DFT results

InZrSeS [R3m] was studied in DFT (r2SCAN), where its wavelength (dip in reflectance) equals 700 nm and its reflectance (dip in reflectance) equals 17 %.
Within DFT (r2SCAN), SrZnSi [P63/mmc] is found to have a wavelength (dip in reflectance) of 410 nm and a reflectance (dip in reflectance) of 32 %.